Simulation summary

formula; symmetry; case; theory; remark; result
VPd3; R-3m, #166; -; PBEsol+SOC; -; "N(E) within ~0.4 eV of E_F 1.045 states/eV per atom; largest atomic spin magnetic moment 1.321 μ_B; maximum absolute site-resolved orbital moment m_orb 0.024 μ_B"
Ca2RhNi3Sb4; P-4m2, #115; -; DFT-LDA; -; N(E) within ~0.4 eV of E_F 0.610 states/eV per atom
AgSO4; P-1, #2; -3% (010) biaxial strain; WC; -; "N(E) within ~0.4 eV of E_F 0.341 states/eV per atom; strain energy per atom 4.049 meV/atom; average in-plane stress (tensile positive) -1.599 GPa"
ordered Hf0.25Zr0.75P; P-3m1, #164; -; MS0; -; N(E) within ~0.4 eV of E_F 0.291 states/eV per atom
CoAuCu4Sn6; P-3m1; -; DFT-LDA; -; N(E) within ~0.4 eV of E_F 0.456 states/eV per atom
rhombohedral MoB2; -; point defect Fe_Mo, 1 out of 8; mBEEF; -; N(E) within ~0.4 eV of E_F 0.333 states/eV per atom
VW3Cr2B4; C2, #5; neutral point defect Vac_W (site 1 of 2), calculated in a cell of 30 atoms; DFT (r2SCAN); -; N(E) within ~0.4 eV of E_F 0.424 states/eV per atom
InFe3Ir4O14; R-3m, #166; -; DFT (PBEsol); not the ground state; "N(E) within ~0.4 eV of E_F 0.742 states/eV per atom; spin polarization near the Fermi level -12.81 %; Hill shear modulus 84.49 GPa; Young's modulus E in the Hill approximation 220.8 GPa; maximum phonon frequency at Γ (simulation cell) 783.6 1/cm; largest atomic spin magnetic moment 3.620 μ_B"
ZrNb3C4; R-3m; -; DFT (PBEsol); -; N(E) within ~0.4 eV of E_F 0.334 states/eV per atom
Ba3MgAg2; P4/mmm; Pt substituting for Ag, 1 in 8; DFT (r2SCAN); -; N(E) within ~0.4 eV of E_F 0.842 states/eV per atom
Pt4CuAgGa2; Cmmm, #65; -; hybrid DFT (HSE06); -; "N(E) within ~0.4 eV of E_F 0.189 states/eV per atom; Hill shear modulus 50.22 GPa; Young's modulus E in the Hill approximation 138.8 GPa; maximum phonon frequency at Γ (simulation cell) 218.3 1/cm; ν_H 0.382; polycrystalline P-wave velocity 4.132 km/s"
Pt3Au; C2/m, #12; point defect Cd_Au, 1 out of 9; hybrid DFT (HSE06); -; N(E) within ~0.4 eV of E_F 0.786 states/eV per atom